Crystal	Case	Theory	Remark	Result
amorphous Al2SiO5	Ge on Al's site	HSE06	this method failed its lab check; a learned potential made the glass; HSE06 spreads holes too much in silica	standard deviation over sites of the transition level above valence band (+1/0) 0.40 eV; standard deviation over sites of the transition level above valence band (0/-1) 0.22 eV; standard deviation over sites of the transition level above valence band (+1/-1) 0.29 eV
non-crystalline Zr2Al2O7	Zr-site Mn	HSE06	this method failed its lab check; a learned potential made the glass	standard deviation over sites of the transition level above valence band (0/-1) 0.46 eV; standard deviation over sites of the transition level above valence band (-1/-2) 0.25 eV
non-crystalline La2Hf2O7	vacant O site	HSE06	this method failed its lab check; a learned potential made the glass	standard deviation over sites of the transition level above valence band (+2/+1) 0.25 eV; standard deviation over sites of the transition level above valence band (+1/0) 0.30 eV; standard deviation over sites of the transition level above valence band (0/-1) 0.20 eV; standard deviation over sites of the transition level above valence band (-1/-2) 0.33 eV; standard deviation over sites of the transition level above valence band (0/-2) 0.24 eV
non-crystalline TeO2	interstitial O	HSE06	this method failed its lab check; a learned potential made the glass; the carrier often lies away from the defect	standard deviation over sites of the transition level above valence band (+1/0) 0.20 eV
non-crystalline Al2O3	O-site Se	HSE06	this method failed its lab check; a learned potential made the glass	standard deviation over sites of the transition level above valence band (+2/+1) 0.37 eV; standard deviation over sites of the transition level above valence band (+1/0) 0.28 eV; standard deviation over sites of the transition level above valence band (+2/0) 0.32 eV
non-crystalline InGaZnO4	Ga-site Mn	HSE06	this method failed its lab check; a learned potential made the glass; often metastable	standard deviation over sites of the transition level above valence band (0/-1) 0.31 eV
non-crystalline ZrO2	Zr-site Re	HSE06	this method failed its lab check; a learned potential made the glass	standard deviation over sites of the transition level above valence band (+3/+2) 0.15 eV; standard deviation over sites of the transition level above valence band (+2/+1) 0.32 eV; standard deviation over sites of the transition level above valence band (+1/0) 0.26 eV; standard deviation over sites of the transition level above valence band (0/-1) 0.23 eV
non-crystalline In2O3	holes trapped by the film itself	HSE06	this method failed its lab check; a learned potential made the glass	standard deviation over sites of the transition level above valence band (+2/+1) 0.51 eV; standard deviation over sites of the transition level above valence band (+1/0) 0.09 eV; standard deviation over sites of the transition level above valence band (+2/0) 0.25 eV